{"formula": "GaRuNi₂Sc₄", "sg": "R-3m", "xc": "r²SCAN", "stiffness matrix element C11 [GPa]": 184, "stiffness matrix element C12 [GPa]": 84.5, "stiffness matrix element C13 [GPa]": 70.2, "stiffness matrix element C33 [GPa]": 192, "stiffness matrix element C44 [GPa]": 53.5, "stiffness matrix element C14 [GPa]": -9.7}
{"formula": "ZnPt₂Ni", "sg": "Cmmm", "xc": "r²SCAN", "stiffness matrix element C11 [GPa]": 358, "stiffness matrix element C12 [GPa]": 181, "stiffness matrix element C13 [GPa]": 118, "stiffness matrix element C22 [GPa]": 253, "stiffness matrix element C23 [GPa]": 182, "stiffness matrix element C33 [GPa]": 353}
{"formula": "Mg5In5Ga2", "sg": "C2/m", "xc": "r²SCAN", "stiffness matrix element C46 [GPa]": 1.0}
{"formula": "AgB₃O₅", "sg": "Pna2₁", "xc": "r²SCAN", "stiffness matrix element C11 [GPa]": 169, "stiffness matrix element C12 [GPa]": 113, "stiffness matrix element C13 [GPa]": 97.2, "stiffness matrix element C22 [GPa]": 287, "stiffness matrix element C23 [GPa]": 87.2, "stiffness matrix element C33 [GPa]": 165}
{"formula": "GeV₂O₄F₂", "sg": "Pnma", "xc": "r2SCAN+U", "stiffness matrix element C11 [GPa]": 214, "stiffness matrix element C12 [GPa]": 82.7, "stiffness matrix element C13 [GPa]": 99.1, "stiffness matrix element C22 [GPa]": 177, "stiffness matrix element C23 [GPa]": 73.7, "stiffness matrix element C33 [GPa]": 166}
{"formula": "Ni2Rh", "sg": "Cmcm", "xc": "r²SCAN", "stiffness matrix element C44 [GPa]": 142, "stiffness matrix element C55 [GPa]": 151, "stiffness matrix element C66 [GPa]": 139}
{"formula": "K2CdSn", "sg": "Cmcm", "xc": "r²SCAN", "stiffness matrix element C11 [GPa]": 31.5, "stiffness matrix element C12 [GPa]": 5.5, "stiffness matrix element C13 [GPa]": 5.3, "stiffness matrix element C22 [GPa]": 30.5, "stiffness matrix element C23 [GPa]": 14.3, "stiffness matrix element C33 [GPa]": 26.3}
{"formula": "C2H4N8O6", "sg": "P-1", "xc": "r2SCAN+rVV10", "stiffness matrix element C45 [GPa]": 3.0, "stiffness matrix element C46 [GPa]": 1.8, "stiffness matrix element C56 [GPa]": 3.2}
{"formula": "ZnRuNiSc", "sg": "Pmmm", "xc": "r²SCAN", "stiffness matrix element C44 [GPa]": 76.0, "stiffness matrix element C55 [GPa]": 103, "stiffness matrix element C66 [GPa]": 71.8}
{"formula": "ScTi2VO6", "sg": "P1", "xc": "r2SCAN+U", "stiffness matrix element C45 [GPa]": 1.4, "stiffness matrix element C46 [GPa]": -0.8, "stiffness matrix element C56 [GPa]": 3.2}
{"formula": "RhBiGeO₆", "sg": "P-31c", "xc": "r²SCAN", "stiffness matrix element C11 [GPa]": 283, "stiffness matrix element C12 [GPa]": 124, "stiffness matrix element C13 [GPa]": 80.8, "stiffness matrix element C33 [GPa]": 142, "stiffness matrix element C44 [GPa]": 76.8, "stiffness matrix element C15 [GPa]": 24.2}
{"formula": "CrPSeS₃", "sg": "C2/m", "xc": "r2SCAN+rVV10", "stiffness matrix element C46 [GPa]": 0.8}